- BaHfAsPO8 (space group Cm), +0.8% biaxial strain in the (100) plane: r²SCAN (remark: doubtful) harmonic average of the effective mass of holes over crystal directions 3.821 m_e
- Li8PbO6 (space group R-3), F replacing O (F_O), in the growth that favours it most: r²SCAN with HSE06 band edges E_f(q = +1, EF = E_VBM) -1.47 eV, E_f(q = 0, EF = E_VBM) 1.74 eV, E_f(q = -1, EF = E_VBM) 5.14 eV
- K2LiVBr6 (space group C2/m): HSE06 computed band-gap energy 2.75 eV
- Ti5B2Sb (space group I4/mcm): r²SCAN distance between nearest boron atoms 1.95 angstrom, shortest Ti–B bond length 2.34 angstrom, shortest Ti–Sb bond length 2.76 angstrom
- K2SrCdBiSb (space group Pmc2_1): r²SCAN+rVV10 EFG tensor eigenvalue Vzz for Bi -46.4 ×10²¹ V/m², electric field gradient asymmetry η at the bismuth nucleus 0.94, Bi quadrupolar coupling magnitude 473 MHz, highest pure quadrupole resonance frequency of bismuth 72.9 MHz, EFG tensor eigenvalue Vzz for Sb -19.9 ×10²¹ V/m², electric field gradient asymmetry η at the antimony nucleus 0.82
- In2Se3 (space group P-3m1): r²SCAN+rVV10 stiffness coefficient c11 102 GPa, stiffness coefficient c12 34.6 GPa, stiffness coefficient c13 14.3 GPa, stiffness coefficient c33 36.6 GPa, stiffness coefficient c44 9.0 GPa, stiffness coefficient c14 3.7 GPa
- crystalline Ta3Ag on alumina, interfacial oxygen 7 nm⁻²: r²SCAN (remark: a learned potential made the glass; this method failed its lab check) WF_eff 4.170 eV
- InGa3P3Sb (space group Pm): HSE06 E_f -0.32 eV per atom
- MgGeP2 (space group I-42d): HSE06 mean atomic volume 22.0 Å³ per atom
- Y2Mn2Ge2C (space group C2/m): r²SCAN g(EF) 0.41 per eV per atom
- cubic Laves phase LaPt2: r²SCAN lattice parameter a 7.823 angstrom [expt.: a = 7.776 Å (C15)]
- K2MnHf2Te6 (space group C2/m): r²SCAN+rVV10 computed band-gap energy 0.81 eV
- I-42d MgGeAs2(100) on C2/c V2Se9(110): r²SCAN+rVV10 work of separation (WoS) 0.748 J m-2, shortest interatomic distance across the interface 2.40 angstrom, interface dipole -0.269 eV
- antiperovskite Ti3InN: r²SCAN mean atomic volume 14.7 Å³ per atom
- K2BeS2(0 1 1) surface (space group Ibam): r²SCAN γ_surf 0.31 J m-2
- Sc4Pd3Al (space group P4/mmm): r²SCAN PDOS(EF) of scandium 3d orbitals per eV per atom of Sc 0.71, PDOS(EF) of palladium 4d orbitals per eV per atom of Pd 0.21, PDOS(EF) of aluminum 3p orbitals per eV per atom of Al 0.29